DFT results

TiS₃ (titanium trisulfide) (space group P2₁/m, No. 11); HSE06+D3; unit cell volume 138.8 Å³; number of formula units Z 2
NbW2Fe9 (space group R-3m); DFT (r2SCAN); unit cell volume (hexagonal axes) 466.2 Å³; number of atoms in the cell 36